InAlS3 (P61)
functional: r²SCAN+rVV10, averaged at 300 K
average effective mass of holes: 2.81 m₀